First-principles data

NiGe on AlP(110) / r2SCAN / specific interface energy γi 1.25 J m⁻²
Si (110) covered by C49-TiSi2, with interfacial Ge / r2SCAN / specific interface energy γi 1.38 J m⁻²
ZnS (110) covered by K / r2SCAN / specific interface energy γi -1.82 J m⁻²
diamond (111) covered by NiAs / r2SCAN / specific interface energy γi 2.60 J m⁻²
GaN (10-10) covered by NiP3 / r2SCAN / specific interface energy γi 1.52 J m⁻²
LaPt5 on CdTe(001) / r2SCAN / specific interface energy γi 0.23 J m⁻²
6H-SiC (000-1) covered by ZrPd3 / r2SCAN / specific interface energy γi 1.44 J m⁻²
SiGe (110) covered by ZrC / r2SCAN / specific interface energy γi 0.81 J m⁻²
HfSn on Si(001) / r2SCAN / specific interface energy γi 0.50 J m⁻²
Ru2Si on Si(111) / r2SCAN / specific interface energy γi 0.33 J m⁻²
β-Ga2O3 (100) covered by RhAs / r2SCAN / specific interface energy γi 1.60 J m⁻²
CdS (000-1) covered by TaV2 / r2SCAN / specific interface energy γi -0.35 J m⁻²
diamond (111) covered by NbSi2 / r2SCAN / specific interface energy γi 3.08 J m⁻²
Ga2AsSb (001) covered by ScPd2Ga / r2SCAN / specific interface energy γi 0.64 J m⁻²
3C-SiC (100) covered by Pt3Zn / r2SCAN / specific interface energy γi 0.37 J m⁻²
ZnTe (110) covered by Er / r2SCAN / specific interface energy γi -1.76 J m⁻²